DFT results

crystal  symmetry  case  method  remark  result
TlIn4I5  R-3m  neutral In vacancy (V_In) (site 1 of 2), 30-atom cell, from the pure elements  MS0  doubtful: it includes the strain energy of another functional's geometry  defect formation energy 0.62 eV
double perovskite Ba2TmSbO6  -  -  r2SCAN meta-GGA  -  electron density of states mass 0.40 m_e; effective density of conduction states at 300 K 6.2e+18 per cm³; distance to the next conduction band 0.77 eV; hole mass 2.2 m_e; hole density of states mass 7.1 m_e; effective density of valence states at 300 K 4.7e+20 per cm³
HfZr4Au  P4/mmm  -  r2SCAN meta-GGA  -  lowest optical phonon at the zone centre (negative if imaginary) 55.90 cm⁻¹
Sr2IrPtN  P4/mmm  -  r2SCAN meta-GGA  -  interband ε2 (3 eV) 8.8; interband ε2 (5 eV) 3.8